Task: estimate the r2SCAN with HSE06's shift result for glassy Al$_2$O$_3$-SrO-B$_2$O$_3$ (26.1 mol% SrO and 11.3 mol% B$_2$O$_3$, balance Al$_2$O$_3$) (remark: a learned potential made the glass).
Answer: theoretical Tauc-plot optical bandgap 5.656 eV and refractive index (633 nm) 1.646

Task: estimate the r2SCAN+rVV10 result for ScSbO in P4/nmm.
Answer: density ρ 5.79 g/cm3, crystal binding energy relative to isolated atoms 5.55 eV per atom and density of states at the Fermi energy 0.293 per eV per atom

Q: What does r2SCAN with spin–orbit coupling give for hole transport in AuKS in Cmcm, no. 63?
A: The Seebeck coefficient at room temperature and a carrier concentration of 1e+18 cm⁻³ is 536 uV/K, the Seebeck coefficient at room temperature and a carrier concentration of 1e+19 cm⁻³ is 342 uV/K, the Seebeck coefficient at room temperature and a carrier concentration of 1e+20 cm⁻³ is 178 uV/K and the Seebeck coefficient at room temperature and a carrier concentration of 1e+21 cm⁻³ is 86 uV/K.

Q: What does DFT-r2SCAN give for Zn$_8$Au$_2$Hf in Immm, no. 71?
A: The total DOS at the Fermi energy calculated with SOC is 0.26 per eV per atom.

Q: What does DFT-r2SCAN give for Cu$_3$NiHf$_2$ in P4mm, no. 99?
A: The abs. cross section per particle volume (small sphere in water, 400–700 nm) is 10 μm²/μm³ and the abs. cross section per particle volume (small sphere in water, 700–1350 nm) is 5.4 μm²/μm³.

Task: estimate the DFT-HSE06 result for Cu$_{Zn}$ in zinc(II) oxide.
Answer: ZPL (e⁻ capture at q = +1) 2.34 eV, Franck-Condon shift d$_{FC}$ for capture of an electron by a center of charge +1 0.66 eV, average vibrational quantum for electron capture by a centre of charge +1 67 meV, lower bound on the Huang–Rhys factor S for electron capture in charge state +1 9.8, classical electron capture barrier for charge state +1 1.06 eV and emission peak energy for radiative electron capture in charge state +1 1.68 eV

Task: estimate the DFT-r2SCAN result for hafnium disilicide in P6$_2$22, no. 180.
Answer: spectral reflectance R(λ) at 450 nm 50 %, spectral reflectance R(λ) at 550 nm 52 %, spectral reflectance R(λ) at 633 nm 50 % and spectral reflectance R(λ) at 650 nm 50 %

Q: What does PBEsol+DMFT give for RuAsSe in P21?
A: The largest persistent d-electron local moment in the paramagnet is 0.051 μ_B and the maximum equal-time d-shell moment is 1.421 μ_B.

Task: estimate the DFT-HSE06 result for BAl6P6As in R3m (remark: without LO-TO splitting).
Answer: highest Γ-point phonon frequency 728 cm⁻¹

Q: What does DFT-r2SCAN give for Hg$_2$AgSrF$_8$ in I$\bar{4}$m2, no. 119?
A: The formation energy relative to the convex hull is 77 meV atom⁻¹, the crystal binding energy relative to isolated atoms is 3.18 eV per atom, the density ρ is 7.19 g/cm3 and the spin-orbit-corrected formation energy per atom is -2.121 eV per atom.

Task: estimate the DFT-r2SCAN result for Zn$_7$Au in Fm$\bar{3}$m, no. 225.
Answer: average Bader volume of Au 20.4 Å3 and average Bader volume of Zn 13.8 Å3

Task: estimate the DFT-HSE06 result for Cu$_2$YCsSb$_2$ in P$\bar{3}$m1, no. 164.
Answer: theoretical SOC-corrected band gap 0.00 eV

Task: estimate the PBEsol+DMFT result for Ni$_2$Cd$_2$MgO$_5$ in Cm, no. 8.
Answer: largest persistent d-electron local moment in the paramagnet 1.903 μ_B and maximum equal-time d-shell moment 1.933 μ_B

Q: What does DFT-r2SCAN give for BaAl2As2O7 in R32?
A: The E$_{form}$ is -2.54 eV per atom.

Task: estimate the DFT-PBEsol result for AlGa$_2$As$_3$ in P3m1, no. 156 (biaxially strained by +3.6% in the (0001) plane).
Answer: minimum optical phonon frequency ω$_{min}$ at the Γ point (imaginary modes negative) 37.79 cm⁻¹

Q: What does DFT-HSE06 give for C$_2$H$_2$KN$_5$O$_2$ in P2$_1$/c, no. 14?
A: The theoretical smallest direct gap is 5.40 eV and the theoretical SOC-corrected band gap is 5.40 eV.

Q: What does HSE06 with spin–orbit coupling give for the junction between Cd$_{0.6875}$Zn$_{0.3125}$Se and Hg$_{0.25}$Zn$_{0.25}$Cd$_{0.1875}$Mg$_{0.3125}$Se, strained to InP (001)?
A: The barrier height for electrons going from Cd0.6875Zn0.3125Se to Hg0.25Zn0.25Cd0.1875Mg0.3125Se is -0.0833 eV, the barrier height for holes going from Cd0.6875Zn0.3125Se to Hg0.25Zn0.25Cd0.1875Mg0.3125Se is 0.0744 eV, the theoretical band gap of Cd0.6875Zn0.3125Se is 1.56 eV and the theoretical band gap of Hg$_{0.25}$Zn$_{0.25}$Cd$_{0.1875}$Mg$_{0.3125}$Se is 1.55 eV.

Q: What does DFT-r2SCAN give for baddeleyite-type scandium oxide fluoride?
A: The F$_{vib}$(50 K) is 65 meV atom⁻¹, the F$_{vib}$(100 K) is 64 meV atom⁻¹, the F$_{vib}$(200 K) is 57 meV atom⁻¹, the F$_{vib}$(298 K) is 42 meV atom⁻¹, the F$_{vib}$(600 K) is -39 meV atom⁻¹ and the F$_{vib}$(1000 K) is -202 meV atom⁻¹.

Task: estimate the DFT-r2SCAN result for Cu4TaO4 in R-3m.
Answer: theoretical E$_{gap}$ 0.00 eV

Task: estimate the r2SCAN shifted to the HSE06 gap result for VCrNaSe$_4$ in Pm, no. 6.
Answer: theoretical absorption edge offset above E$_g$ 0.38 eV, lowest photon energy with direct absorption coefficient α$_{dir}$ ≥ 10 μm⁻¹ 1.02 eV, α$_{direct}$ at λ = 589 nm 20 per μm and photovoltaic efficiency limit of a 0.5 μm film from direct optical transitions 14.2 %

Q: What does DFT-r2SCAN give for Ag$_2$ZrMg in P4/mmm, no. 123?
A: The imaginary part of the dielectric constant due to interband transitions at 3 eV is 9.3 and the imaginary part of the dielectric constant due to interband transitions at 5 eV is 5.6.

Task: estimate the DFT-HSE06 result for Sr2Sc3InO8 in Cm (+1.5% biaxial strain in the (100) plane).
Answer: theoretical E$_{gap}$ 4.77 eV

Q: What does r2SCAN with HSE06 band edges give for interstitial H in Sc2Mo3O12 in Pbcn?
A: The ε(1+/0) − E$_v$ is 4.16 eV, the E$_c$ − ε(1+/0) is 0.99 eV, the ε(0/1−) − E$_v$ is 4.84 eV and the E$_c$ − ε(0/1−) is 0.30 eV.

Task: estimate the DFT-HSE06 result for ordered Mg$_{0.75}$Hg$_{0.25}$Po in P$\bar{4}$3m, no. 215.
Answer: theoretical smallest direct gap 0.89 eV, theoretical SOC-corrected band gap 0.10 eV and theoretical E$_g$^dir (with SOC) 0.10 eV

Q: What does r2SCAN+rVV10 give for Fm$\bar{3}$m CaO(100) with a P6$_3$/mmc Cd(10$\bar{1}$1) overlayer?
A: The shortest nearest-neighbour distance across the interface is 2.37 Å and the interfacial dipole energy is 2.04 eV.

Q: What does r2SCAN+U give for CrK$_2$H$_2$F$_8$ in P2$_1$/c, no. 14?
A: The single-crystal elastic constant C44 is 11.6 GPa, the single-crystal elastic constant C55 is 13.5 GPa, the single-crystal elastic constant C66 is 17.7 GPa, the single-crystal elastic constant C15 is 2.9 GPa, the single-crystal elastic constant C25 is 3.5 GPa and the single-crystal elastic constant C35 is -3.1 GPa.

Q: What does DFT-r2SCAN give for AuSc$_6$P$_2$Se$_3$ in C2/m, no. 12?
A: The ρλ along the worst axis is 35.7 ×10⁻¹⁶ Ω m².

Task: estimate the r2SCAN shifted to the HSE06 gap result for YS2 in P21/c.
Answer: theoretical absorption edge offset above E$_g$ 1.62 eV, lowest photon energy with direct absorption coefficient α$_{dir}$ ≥ 10 μm⁻¹ 2.81 eV, α$_{direct}$ at λ = 589 nm 0.030 per μm and photovoltaic efficiency limit of a 0.5 μm film from direct optical transitions 3.7 %

Q: What does DFT-r2SCAN give for In$_8$Ca$_{19}$N$_7$ in Fm$\bar{3}$m, no. 225?
A: The density of states at the Fermi level is 0.16 per eV per atom.

Task: estimate the DFT-r2SCAN result for Rh$_2$MnTi in P4/mmm, no. 123.
Answer: net magnetic moment μ 1.22 Bohr magnetons per atom

Q: What does DFT-r2SCAN give for Cu$_2$K$_2$TeO$_6$ in C2/m, no. 12?
A: The effective hole mass parallel to a is 2.5 m_e and the hole eff. mass (b direction) is 14 m_e.

Task: estimate the DFT-r2SCAN result for Ga$_4$Au$_6$La in P$\bar{6}$m2, no. 187.
Answer: abs. cross section per particle volume (small sphere in water, 400–700 nm) 17 μm²/μm³ and abs. cross section per particle volume (small sphere in water, 700–1350 nm) 3.7 μm²/μm³